Calculated properties

Crystal, Symmetry, Theory, Result
tetragonal Al2HfZn3, P4/mmm, MS1, cell volume (6 atoms) 95.40 Å³
SmPO4, P21/c, DFT (r2SCAN), cell volume (24 atoms) 285.1 Å³
monoclinic In2AlAs2Bi, Cm, DFT (r2SCAN), cell volume 352.1 Å³; number of formula units Z 2; volume per atom 29.34 Å³
rhombohedral Sn4WSe10, R3m, r²SCAN+rVV10, "cell volume (hexagonal axes, 45 atoms) 1098 Å³"
cubic platinum, Fm-3m, vdW-DF2, cell volume 69.56 Å³; number of atoms in the cell 4
rhombohedral La5Au2Bi3Sb2, R3m, r²SCAN+D4, "cell volume (hexagonal axes, Z = 3) 1153 Å³"
monoclinic lithium trivanadate, P2_1/m, r²SCAN+D4, cell volume 265.2 Å³; number of formula units Z 2; volume per atom 11.05 Å³
PtAu, P63/mmc, DFT (LDA), cell volume (Z = 2) 63.10 Å³; volume per atom 15.78 Å³